Calculated properties

Task: estimate the r²SCAN+rVV10 result for PtRhTe4 in P2/m.
Answer: colour CIELAB (L*) 81, colour CIELAB (a*) -1, colour CIELAB (b*) -1 and colour CIELAB (C*) 2

Task: estimate the r2SCAN result for α-KGW.
Answer: field gradient Vzz (K) 0.77 ×10²¹ V/m², field gradient's asymmetry (K) 0.22, quadrupole coupling size (K) 1.12 MHz, highest NQR line (K) 0.563 MHz, field gradient Vzz (Gd) 12.3 ×10²¹ V/m² and field gradient's asymmetry (Gd) 0.20

Task: estimate the revTPSS result for TiRhCuGa in F-43m.
Answer: formation energy -0.55 eV/atom

Q: What does r2SCAN give for LaCu2Al in P63/mmc?
A: The interband ε2 (3 eV) is 8.0 and the interband ε2 (5 eV) is 7.0.

Task: estimate the optPBE-vdW result for rubidium on the potassium site in K2AuBr4 in P4/mmm (1 of 8 replaced).
Answer: density of states within about 0.4 eV of the Fermi level 0.309 states/eV per atom

Q: What does r²SCAN+rVV10 give for TlCdBr3 in Pnma?
A: The vibrational free energy (50 K) is 13 meV/atom, the vibrational free energy (100 K) is 3 meV/atom, the vibrational free energy (200 K) is -32 meV/atom, the vibrational free energy (298 K) is -79 meV/atom, the vibrational free energy (600 K) is -269 meV/atom and the vibrational free energy (1000 K) is -581 meV/atom.

Q: What does r2SCAN give for AuScSnSeS2 in Cmcm?
A: The mean electron effective mass is 0.37 m_e.

Task: estimate the r²SCAN+rVV10 shifted to the HSE06 gap result for Ag2Ti2P2S11 in Pnma.
Answer: refractive index at 589 nm (along a) 2.93, refractive index at 589 nm (along b) 3.18 and refractive index at 589 nm (along c) 2.91

Q: What does r²SCAN+rVV10 and r²SCAN give for Mg5TeSe4 in I-4m2?
A: The electron Frohlich coupling is 0.684, the electron polaron binding is 28 meV, the electron polaron mass is 0.25 m_e and the mean longitudinal polar phonon is 41 meV.

Task: estimate the rVV10 result for SnGeO2 in P4mm.
Answer: volume 16.8 Å³/atom

Q: What does HSE06 + SOC give for p-type transport in SrCaTeSe in R3m?
A: The highest power factor over relaxation time (300 K) is 3.4 ×10¹⁰ W/(m K² s), the highest power factor over relaxation time (600 K) is 11 ×10¹⁰ W/(m K² s) and the highest power factor over relaxation time (900 K) is 21 ×10¹⁰ W/(m K² s).

Task: estimate the r2SCAN result for KTlAgF6 in C2.
Answer: volume 18.3 Å³/atom

Q: What does r2SCAN give for Na2LiGaAs2 in Cmce?
A: The rms displacement along one axis at 298 K (Na) is 0.146 Å, the rms displacement along one axis at 298 K (Li) is 0.126 Å, the rms displacement along one axis at 298 K (Ga) is 0.097 Å and the rms displacement along one axis at 298 K (As) is 0.098 Å.

Q: What does r2SCAN give for CdZn2SSe2 in I-4m2?
A: The mean electron effective mass is 0.13 m_e.

Task: estimate the r2SCAN result for F on O's site next to a vacancy of Hf in HfSiO4 in I41/amd (remark: the host may rearrange around F_O–v_Hf(+1)).
Answer: metastable transition level above valence band (+1/0) 0.47 eV

Task: estimate the r2SCAN result for ScAlCO in R-3m.
Answer: electrons per atom (filled shells, Sc 3d) 1.4, band centre from the valence band top (filled shells, Sc 3d) -4.57 eV, electrons per atom (filled shells, Al 3p) 1.4, band centre from the valence band top (filled shells, Al 3p) -5.92 eV, electrons per atom (filled shells, C 2p) 3.8 and band centre from the valence band top (filled shells, C 2p) -2.59 eV

Q: What does BEEF-vdW give for MnCo2Zn3 in Cmmm?
A: The density of states within about 0.2 eV of the Fermi level is 0.766 states/eV per atom, the spin polarisation near the Fermi level is -57.48 % and the largest spin moment on one atom is 3.072 μB.

Q: What does r2SCAN give for EuRu(PO4)2 in C2/m?
A: The net magnetic moment is 0.00 μB/atom.

Task: estimate the r2SCAN result for Rb2U3PuO12 in R-3m.
Answer: energy above hull 68 meV/atom, cohesive energy 6.19 eV/atom, density 6.19 g/cm³ and formation energy with spin-orbit coupling -3.175 eV/atom

Task: estimate the r2SCAN result for Th6Cd23 in Fm-3m.
Answer: formation energy -0.16 eV/atom

Q: What does r²SCAN+rVV10 give for HgIn2TeS3 in P1?
A: The hole mass (at 4° from [11−1]) is 0.22 m_e, the hole mass (at 15° from [111]) is 1.3 m_e and the hole mass (at 12° from [1−10]) is 3.0 m_e.

Task: estimate the r²SCAN with HSE06 band edges result for cobalt on the indium site in indium vanadate-V (remark: further charges may be stable).
Answer: transition level below conduction band (+3/+2) 2.34 eV, transition level above valence band (+2/+1) 0.80 eV, transition level below conduction band (+2/+1) 2.24 eV, transition level above valence band (+1/0) 1.08 eV and transition level below conduction band (+1/0) 1.96 eV

Task: estimate the r²SCAN+rVV10 with HSE06 band edges result for nitrogen on the tellurium site in ZnBeTe2 in Pmn21 (2a (0, 0.43, 0.86), allowed μi giving the lowest defect ΔHf).
Answer: formation energy with Fermi level in mid gap 2.14 eV

Q: What does r²SCAN+rVV10 give for K2ScInI6 in R3?
A: The formation energy is -1.31 eV/atom.